We ran HSE on Cr3Sb(PO4)6 (space group P1, #1) and found that its calculated energy gap is 1.14 eV.
We ran r²SCAN on Gd2W3O12 (space group Pba2, #32) and found that its magnetic moment is 0.00 μB/atom.